{"formula": "Ga3P2As", "sg": "Imm2", "xc": "PET-MAD-S 1.6 (machine-learned potential)", "unit cell volume (Z = 2) [Å³]": 252.6}
{"formula": "wurtzite SiGe", "sg": "P6_3mc", "xc": "GFN1-xTB (tight binding)", "unit cell volume [Å³]": 92.64, "number of atoms in the cell": 4}
{"formula": "Sc2Si2O7 (scandium disilicate)", "sg": "P-1", "xc": "DFT (r2SCAN)", "unit cell volume (Z = 2) [Å³]": 231.9, "volume per atom [Å³]": 10.54}
{"formula": "NdCoO3 (neodymium cobaltite)", "sg": "Pm-3m", "xc": "DFT (PBEsol)", "unit cell volume (Z = 1) [Å³]": 51.20, "volume per atom [Å³]": 10.24}
{"formula": "matlockite-type BaIF", "sg": "P4/nmm", "xc": "HSEsol", "unit cell volume (Z = 2) [Å³]": 168.1, "volume per atom [Å³]": 28.02}
{"formula": "wurtzite aluminum antimonide", "xc": "DFT (PBEsol)", "unit cell volume (Z = 2) [Å³]": 117.3, "volume per atom [Å³]": 29.32}
{"formula": "Co1 La2 Mn1 O6", "sg": "R-3", "xc": "DFT (PBE)", "unit cell volume (hexagonal axes) [Å³]": 354.3, "number of formula units Z": 3, "volume per atom [Å³]": 11.81}
{"formula": "B2 Fe1 Mn1", "sg": "P2_1/m", "xc": "DFT (PBEsol)", "unit cell volume (Z = 2) [Å³]": 63.40, "volume per atom [Å³]": 7.925}
{"formula": "Mg1 Nb2 Ni3", "sg": "P4/mmm", "xc": "hybrid DFT (HSE06)", "unit cell volume [Å³]": 82.73, "number of atoms in the cell": 6}
{"formula": "NaGaH4", "sg": "Cmcm", "xc": "DFT (r2SCAN)", "unit cell volume (24 atoms) [Å³]": 327.6}
{"formula": "CoSb2 (cobalt diantimonide)", "sg": "I4/mcm", "xc": "AM05", "unit cell volume [Å³]": 222.8, "number of atoms in the cell": 12}
{"formula": "Au1 In1 Li1 Sn1", "sg": "F-43m", "xc": "r²SCAN+SOC", "unit cell volume [Å³]": 324.8, "number of formula units Z": 4}